CsAlTe2 (#15); PET-MAD-S 1.6 (machine-learned potential) (remark: without LO-TO splitting); highest phonon wavenumber at q = 0 (without LO–TO splitting) 363 cm⁻¹
Ni3Rh2 (#139); r2SCAN meta-GGA; average Bader charge of Ni 0.12 e; average Bader charge of Rh -0.19 e
α-AgGaO2 (R-3m), +2% uniaxial strain along [11-20]; DFT (PBEsol); wavenumber of the lowest-lying optical phonon at the Brillouin zone centre (negative if imaginary) 84.59 cm⁻¹
arsenic(III) telluride (#206); r2SCAN+D4; formation energy from the elements 0.1 eV/atom [measured: As2Te3 (C2/m): formation enthalpy -38 kJ/mol]
CaAg2SnS4 (#121); r2SCAN+rVV10; shear modulus μ 7.5 GPa; Young's modulus 21.5 GPa; Poisson ratio (ν) 0.43; ρ 4.15 g/cm3; inverse volume compressibility 42.3 GPa; universal elastic anisotropy (AU) 2.9
MgAl2C2(0001) on InAs(110); r2SCAN+rVV10; work of interfacial separation 0.72 J m-2; smallest cross-interface atomic separation 2.41 Å; interface dipole barrier -0.80 eV
CoAl4 (#65); r2SCAN meta-GGA; ρλ figure of merit along the worst transport axis 26.3 ×10⁻¹⁶ Ω m²
calcium niobium oxynitride (#26); G0W0@r2SCAN, before the exciton; computed G0W0 band gap without excitonic effects 2.97 eV
CdCo(AsO4)(OH) (Pnma); r2SCAN+U (remark: without LO-TO splitting); highest phonon wavenumber at q = 0 (without LO–TO splitting) 3417 cm⁻¹
Nb10Si7 (#162); r2SCAN meta-GGA; incompressibility 198 GPa
SrCdSbBr (#166); vdW-DF2; computed energy of the lowest unoccupied state relative to the highest occupied state 0.187 eV
Cu7Ag (#123); r2SCAN meta-GGA; C11 185 GPa; C12 136 GPa; C13 135 GPa; C33 184 GPa; C44 77.8 GPa; C66 82.7 GPa
vanadium oxyphosphate (#129); GW (G0W0@HSE06); computed bandgap energy 4.1 eV
La12Ni6Sb (#204); r2SCAN meta-GGA; number of electrons outside the atoms per formula unit 0.46
Ba2TaO5 (#62); r2SCAN meta-GGA; energy above hull (E_hull) 86 meV per atom; cohesive energy Ec 6.25 eV/atom; ρ 6.94 g/cm3; formation energy with SOC -2.974 eV/atom
Ti5S8 (#6); r2SCAN+rVV10; logarithmic volume derivative of the magnetic moment 3.57; inverse volume compressibility 49.3 GPa
CoPt7 (Fm-3m); r2SCAN meta-GGA; ρ 19.8 g/cm3
strontium peroxide (#71); r2SCAN meta-GGA; energy above hull (E_hull) 23 meV per atom; cohesive energy Ec 4.57 eV/atom; ρ 4.35 g/cm3 [measured: SrO2 (I4/mmm): density 4.78 g/cm³]
interfacial nitrogen impurity on silicon lattice sites, PtSi(001) on Si(001), areal density 0.84 × 10¹⁴ cm⁻²; HSE06 hybrid DFT (remark: another sort of site lies lower; the Fermi level reaches a band edge; this method puts another site lower; an idealized interface; the same calculation in r2SCAN failed its lab check); electron Schottky barrier height 1.13 eV; hole Schottky barrier height 0.02 eV
zinc aluminate spinel (#227), gap: HSE06, wavelength: 589, thickness: 500; r2SCAN meta-GGA; computed Kane energy EP of the lowest direct interband transition 8.32 eV
Mg2CdO3 (#164); r2SCAN meta-GGA; shear modulus μ 90.2 GPa; Young's modulus 227 GPa; Poisson ratio (ν) 0.26; ρ 5.49 g/cm3; inverse volume compressibility 158 GPa; universal elastic anisotropy (AU) 0.13
Ba3Sc2O5S (P4/mmm), Ba migration by the vacancy mechanism, charge: 2, path: the easiest that leads in all three directions; r2SCAN on a learned potential's paths; migration barrier Em for 3D percolation 3.26 eV
Ti4AuAsO2 (#187); MACE-MPA-0 (machine-learned potential) (remark: doubtful: it relaxed to a cell whose proportions differ from the given one's by over 8%); incompressibility 157 GPa
YBO2Te (#36); r2SCAN meta-GGA (remark: signs depend on the cell's orientation); ionic contribution to the electro-optic coefficient r51 -0.48 pm/V; ionic contribution to the electro-optic coefficient r13 -0.29 pm/V; ionic contribution to the electro-optic coefficient r33 0.16 pm/V; ionic contribution to the electro-optic coefficient r42 -0.05 pm/V; ionic contribution to the electro-optic coefficient r23 0.21 pm/V